When Ti4O5N2 [P-1] is calculated with r²SCAN, the crystal density is 4.30 g/cm^3, the energy relative to the most stable decomposition products is 63 meV/atom and the energy of cohesion is 6.61 eV/atom.
We ran r²SCAN on Zr₂Ti₂C₃ [C2/m] and found that its crystal density is 5.56 g/cm^3, its energy relative to the most stable decomposition products is 15 meV/atom, its energy of cohesion is 7.15 eV/atom and its total DOS at the Fermi energy is 0.38 per eV per atom.
We ran a learned potential on amorphous Ge₁₇Sb₅Te₆₁.₆Se₁₆.₄ and found that its density (d) is 5.243 g/cm^3, its number density (ρ_N) is 28.702 atoms/nm³ and its average number of nearest neighbors per atom is 2.557.
We ran r²SCAN on InZrN2 [R-3m] and found that its crystal density is 7.710 g/cm^3 and its mean NN distance is 2.319 Å.
We ran vdW-DF3-opt2 on Pb3Ta2S4 [R-3m] and found that its crystal density is 9.02 g/cm^3, its energy relative to the most stable decomposition products is 24 meV/atom and its total DOS at the Fermi energy is 0.35 per eV per atom.
We ran r²SCAN on Hf₂Zr₇N₁₀ [R3̄m] and found that its crystal density is 8.11 g/cm^3, its energy relative to the most stable decomposition products is 131 meV/atom, its energy of cohesion is 7.07 eV/atom and its total DOS at the Fermi energy is 0.21 per eV per atom.
We ran r²SCAN on ZrTaO₄ [P2₁/c] and found that its crystal density is 7.54 g/cm^3, its energy relative to the most stable decomposition products is 116 meV/atom, its energy of cohesion is 7.34 eV/atom and its total DOS at the Fermi energy is 0.49 per eV per atom.
When GaCrO₃ [C2/c] is calculated with r²SCAN+U, the crystal density is 5.35 g/cm^3 and the energy relative to the most stable decomposition products is 1 meV/atom.
We ran r²SCAN+rVV10 on CdGeTe₂ [Pnma] and found that its crystal density is 5.60 g/cm^3, its energy relative to the most stable decomposition products is 91 meV/atom and its energy of cohesion is 2.79 eV/atom.
When TaIr₂Ga₂ [I4/mmm] is calculated with r²SCAN, the crystal density is 15.52 g/cm^3, the energy relative to the most stable decomposition products is 193 meV/atom, the energy of cohesion is 5.98 eV/atom and the total DOS at the Fermi energy is 0.43 per eV per atom.
When ScBr₂ [P3̄m1] is calculated with r²SCAN+D4, the crystal density is 4.26 g/cm^3, the energy relative to the most stable decomposition products is 40 meV/atom and the total DOS at the Fermi energy is 0.54 per eV per atom.
We ran r²SCAN+rVV10 on amorphous Si₀.₆₇Al₀.₂₃Zr₀.₁O₁.₂₅₇N₀.₄₁₉ (remark: a learned potential made the glass) and found that its mass per unit volume is 2.955 g/cm^3, its Young modulus is 122.877 GPa, its mean cation coordination number is 4.266, its mean bond distance is 1.766 Å and its energy of formation from the elements is -2.530 eV/atom.